{"formula": "NiRh2Sb3", "sg": "R-3c", "xc": "r2SCAN+rVV10", "unit-cell volume (hexagonal axes, 36 atoms) [Å³]": 662.4, "volume per atom [Å³]": 18.40}
{"formula": "CaNiH3", "sg": "Pm-3m, No. 221", "xc": "DFT-r2SCAN", "unit-cell volume [Å³]": 42.85, "number of formula units Z": 1, "volume per atom [Å³]": 8.570}
{"formula": "Ir4GeSi3", "sg": "R3, No. 146", "xc": "DFT-PBE", "unit-cell volume (hexagonal axes) [Å³]": 331.9, "number of formula units Z": 3}
{"formula": "AgNbO3", "sg": "Fd-3m", "xc": "r2SCAN+D3(BJ)", "unit-cell volume (Z = 16) [Å³]": 1119, "volume per atom [Å³]": 13.99}